First-principles data

Compound  Space group  Method  DOS(E_F) [per eV per atom]
La3PtSe2  Immm  r2SCAN+rVV10  0.82